Calculated properties

compound & symmetry & functional & result \\
\hline
Ti15S28 & R32 & r²SCAN+rVV10 & cell volume V (hexagonal axes, 129 atoms) 2519 Å³; volume per atom 19.53 Å³ \\
orthorhombic HfScSe$_{5}$Y & Fddd, No. 70 & r²SCAN+rVV10 & cell volume V 3374 Å³; number of atoms in the cell 128 \\
Sn2Ge3SiN8 & R3m & r2SCAN meta-GGA & cell volume V (hexagonal axes) 451.2 Å³; number of formula units Z 3; volume per atom 10.74 Å³ \\
tetragonal Hf$_{16}$Li$_{4}$Pd$_{17}$Sn$_{17}$ & I$\bar{4}$, No. 82 & r2SCAN meta-GGA & cell volume V (Z = 2) 2176 Å³; volume per atom 20.15 Å³ \\